compound & space group & functional & remark & total magnetic moment [μB per formula unit] \\
\hline
LiLa$_{2}$BiI$_{6}$ & Cm & r2SCAN+D4 & - & 0.00 \\
TiCo$_{4}$Ga & F$\bar{4}$3m & DFT-PBEsol & - & 1.81 \\
NbFeAl$_{2}$ & Pbam & DFT (r2SCAN) & the magnetic order is undecided & 0.00 \\
FrNp$_{2}$O$_{7}$ & P2/m & DFT (r2SCAN) & - & 0.00 \\